When rhombohedral Cr2GaScO6 (R3) is calculated with HSE06 hybrid DFT, the highest Cr on-site moment magnitude within atom-centered spheres is 2.48 μ_B. We ran HSE06 hybrid DFT on triclinic WHCl6 (P-1) and found that its highest W on-site moment magnitude within atom-centered spheres is 0.56 μ_B. We ran HSE06 hybrid DFT on Ca2RhO4 (Cmmm) and found that its highest Rh on-site moment magnitude within atom-centered spheres is 0.60 μ_B. We ran HSE06 hybrid DFT on Ba2NpMoO6 (I4/m) and found that its highest Np on-site moment magnitude within atom-centered spheres is 1.80 μ_B and its highest Mo on-site moment magnitude within atom-centered spheres is 1.62 μ_B. When hexagonal MnDyO3 (P6_3cm) is calculated with HSE06 hybrid DFT (remark: 4f moments left out), the highest Mn on-site moment magnitude within atom-centered spheres is 3.26 μ_B. We ran HSE06 hybrid DFT on monoclinic CoCuPbF6 (C2/c) and found that its highest Co on-site moment magnitude within atom-centered spheres is 2.63 μ_B and its highest Cu on-site moment magnitude within atom-centered spheres is 0.83 μ_B. When orthorhombic Mn2HPO3F2 (Pnma) is calculated with HSE06 hybrid DFT, the highest Mn on-site moment magnitude within atom-centered spheres is 4.27 μ_B. When tetragonal VCs3Br7 (P4/mbm) is calculated with HSE06 hybrid DFT, the highest V on-site moment magnitude within atom-centered spheres is 1.04 μ_B.